PET-OMat-S (machine-learned potential) predicts that MnRh in P4/mmm (remark: not the ground state) has a volume of the conventional unit cell (Z = 1) of 24.96 Å³. TPSS predicts that Zr10AlPb6Sn in P-31m has a volume of the conventional unit cell (Z = 1) of 405.0 Å³ and a volume per atom of 22.50 Å³. DFT-r2SCAN gives Cd2MgPd5 in I4/mmm a volume of the conventional unit cell (16 atoms) of 257.1 Å³. PET-MAD-S 1.6 (machine-learned potential) predicts that Nb3Ta in Fm-3m has a volume of the conventional unit cell (16 atoms) of 291.6 Å³.